DFT results

GFN1-xTB (tight binding) gives orthorhombic Ge5SiC4 in Imm2 a cell volume V (20 atoms) of 291.6 Å³.